DFT results

With r2SCAN, we obtain for hole self-trapping in Na₂S₂O₃ (sodium thiosulfate) (P2₁/c, monoclinic) an EST of 1.03 eV, an energy level above the valence band maximum of 2.51 eV and a lattice distortion energy of 1.48 eV.
With r2SCAN+rVV10, we obtain for a self-trapped hole in Hf2TeS6 (C2/m) (remark: no self-trapped carrier was found) an EST of 0.00 eV.
With r2SCAN, we obtain for hole self-trapping in YScO₂Se (P2₁/m, monoclinic) an EST of 0.07 eV, an energy level above the valence band maximum of 0.63 eV and a lattice distortion energy of 0.56 eV.
Calculations on a self-localized electron in C₇H₇NO₆Sr (P1̄, triclinic) with r2SCAN+rVV10 (remark: the carrier may be free) yield an EST of 0.44 eV, an energy level below the conduction band minimum of 1.04 eV and a lattice distortion energy of 0.60 eV.
With r2SCAN+rVV10, we obtain for a self-trapped hole in Ga5As3Se3 (Pmm2) an EST of 0.05 eV, an energy level above the valence band maximum of 0.35 eV and a lattice distortion energy of 0.30 eV.
Calculations on a self-trapped electron in SiO2 (Cc) with r2SCAN (remark: no self-trapped carrier was found) yield an EST of 0.00 eV.
Calculations on a self-localized electron in La₃CuGeS₇ (P6₃, hexagonal) with r2SCAN yield an EST of 0.11 eV, an energy level below the conduction band minimum of 0.72 eV and a lattice distortion energy of 0.61 eV.
Calculations on a self-localized electron in TaI₂Cl₂ (Immm, orthorhombic) with r2SCAN+rVV10 yield an EST of 0.07 eV, an energy level below the conduction band minimum of 0.33 eV and a lattice distortion energy of 0.26 eV.
Calculations on hole self-trapping in WS₂ (tungsten disulfide) (P6̄m2, hexagonal) with r2SCAN+rVV10 (remark: no self-trapped carrier was found) yield an EST of 0.00 eV.
With r2SCAN, we obtain for hole self-trapping in InTa(PO₄)₂(SO₄) (Cc, monoclinic) an EST of 1.09 eV, an energy level above the valence band maximum of 2.47 eV and a lattice distortion energy of 1.38 eV.
With r2SCAN, we obtain for hole self-trapping in pyrite-type CdS₂ (Pa3̄, cubic) (remark: no self-trapped carrier was found) an EST of 0.00 eV.
With r2SCAN, we obtain for hole self-trapping in Ag₂AlBSe₄ (I4̄, tetragonal) (remark: no self-trapped carrier was found) an EST of 0.00 eV.
With r2SCAN, we obtain for hole self-trapping in Sr₆Al₇O₁₆F (I4̄2d, tetragonal) an EST of 1.22 eV, an energy level above the valence band maximum of 3.45 eV and a lattice distortion energy of 2.23 eV.
Calculations on hole self-trapping in Cs₂C₂O₄ (cesium oxalate) (P2₁/c, monoclinic) with r2SCAN yield an EST of 1.31 eV, an energy level above the valence band maximum of 3.02 eV, a lattice distortion energy of 1.71 eV and a migration barrier of 0.53 eV.
Calculations on a self-trapped electron in Ca2Hf7O16 (R-3) with r2SCAN (remark: the carrier may be free) yield an EST of 1.08 eV, an energy level below the conduction band minimum of 2.28 eV and a lattice distortion energy of 1.20 eV.
Calculations on a self-localized electron in MgSiAsP (Cc, monoclinic) with r2SCAN (remark: no self-trapped carrier was found) yield an EST of 0.00 eV.
Calculations on hole self-trapping in CaCrO₄ (calcium chromate) (I4₁/amd, tetragonal) with r2SCAN yield an EST of 0.40 eV, an energy level above the valence band maximum of 1.04 eV and a lattice distortion energy of 0.64 eV.
Calculations on a self-trapped hole in Mg2Si (Fm-3m) with r2SCAN (remark: no self-trapped carrier was found) yield an EST of 0.00 eV.
With r2SCAN, we obtain for a self-localized electron in BaSiN₂ (Cmce, orthorhombic) (remark: no self-trapped carrier was found) an EST of 0.00 eV.
Calculations on hole self-trapping in ordered Ba₁.₅Sr₀.₅ZnWO₆ (R3m, rhombohedral) with r2SCAN yield an EST of 0.55 eV, an energy level above the valence band maximum of 1.80 eV and a lattice distortion energy of 1.25 eV.
Calculations on a self-localized electron in Ho₂Si₄CN₆ (P2₁/c, monoclinic) with r2SCAN yield an EST of 0.11 eV, an energy level below the conduction band minimum of 0.81 eV and a lattice distortion energy of 0.70 eV.
Calculations on a self-trapped electron in Y3CuGeS7 (P63) with r2SCAN yield an EST of 0.18 eV, an energy level below the conduction band minimum of 0.75 eV and a lattice distortion energy of 0.57 eV.
With r2SCAN, we obtain for a self-trapped electron in ZnBe2Se3 (Cc) (remark: no self-trapped carrier was found) an EST of 0.00 eV.
With r2SCAN, we obtain for hole self-trapping in Sc₂TeO₆ (scandium tellurate) (P4₂/mnm, tetragonal) an EST of 0.31 eV, an energy level above the valence band maximum of 1.32 eV, a lattice distortion energy of 1.01 eV and a migration barrier of 0.21 eV.
With r2SCAN+rVV10, we obtain for hole self-trapping in AgCuInGaTe₄ (I4̄, tetragonal) (remark: no self-trapped carrier was found) an EST of 0.00 eV.
Calculations on hole self-trapping in CaSc₂TiO₆ (R3, rhombohedral) with r2SCAN yield an EST of 0.67 eV, an energy level above the valence band maximum of 1.94 eV and a lattice distortion energy of 1.27 eV.
With r2SCAN, we obtain for a self-localized electron in Ag₂InBS₄ (I4̄, tetragonal) (remark: no self-trapped carrier was found) an EST of 0.00 eV.
Calculations on hole self-trapping in ordered Mg₀.₅Zn₀.₅S (P4̄m2, tetragonal) with r2SCAN (remark: no self-trapped carrier was found) yield an EST of 0.00 eV.
With r2SCAN+rVV10, we obtain for hole self-trapping in SiSe₂ (silicon diselenide) (I4̄2d, tetragonal) (remark: no self-trapped carrier was found) an EST of 0.00 eV.
Calculations on a self-localized electron in Ba₇Zr(BO₃)₆ (R3̄, rhombohedral) with r2SCAN yield an EST of 1.09 eV, an energy level below the conduction band minimum of 2.39 eV and a lattice distortion energy of 1.30 eV.
With r2SCAN, we obtain for a self-trapped hole in LaAsO4 (I41/a) an EST of 0.72 eV, an energy level above the valence band maximum of 2.02 eV and a lattice distortion energy of 1.30 eV.
With r2SCAN, we obtain for a self-localized electron in Sc₂Se₂S (C2/m, monoclinic) (remark: no self-trapped carrier was found) an EST of 0.00 eV.